1. PbSi₃CGe₃ (Pmm2, no. 25): DFT-PBEsol cell volume 155.4 Å³, number of atoms in the cell 8
2. NaMg₅ (P6/mmm, no. 191): DFT-HSE06 cell volume 162.6 Å³, number of atoms in the cell 6, volume per atom 27.10 Å³
3. SnGeO4 (Pmmm): DFT-HSE06 cell volume 128.5 Å³, number of formula units Z 2
4. Rb₂PtCl₄ (P4/mmm, no. 123): DFT-PBEsol cell volume 225.0 Å³, number of formula units Z 1
5. KNaMg₂P₂ (P4mm, no. 99): BEEF-vdW cell volume 142.5 Å³, number of formula units Z 1
6. BaPdAgSb₂ (P4/nmm, no. 129): r2SCAN+rVV10 cell volume (Z = 2) 252.9 Å³
7. Al2SeF4 (Cmcm): r2SCAN+rVV10 cell volume (Z = 4) 473.5 Å³, volume per atom 16.91 Å³
8. tetragonal PtS: DFT-PBE cell volume 76.36 Å³, number of atoms in the cell 4, volume per atom 19.09 Å³
9. L12 MgAg₃: DFT-r2SCAN cell volume 69.76 Å³, number of formula units Z 1
10. KLiZnS₂ (I4̄m2, no. 119): SCAN+rVV10 cell volume 198.9 Å³, number of atoms in the cell 10, volume per atom 19.89 Å³
11. rock-salt YSb (Fm3̄m, no. 225): PET-OMat-S (machine-learned potential) cell volume (8 atoms) 239.2 Å³, volume per atom 29.90 Å³
12. Er3AlN (Pm-3m): DFT-r2SCAN cell volume (Z = 1) 103.0 Å³